{"formula": "NiCuGe2", "sg": "Pmma", "xc": "r2SCAN", "total spin moment [μB per formula unit]": 0.00}
{"formula": "MoReTe4", "sg": "P-6m2", "xc": "vdW-DF-cx", "total spin moment [μB per formula unit]": 0.46}
{"formula": "ErTlS2", "sg": "R-3m", "xc": "HSE06", "remark": "other calculations of this phase find no net moment", "total spin moment [μB per formula unit]": 3.0}
{"formula": "Na6MgCl8", "sg": "Fm-3m", "xc": "r2SCAN", "total spin moment [μB per formula unit]": 0.00}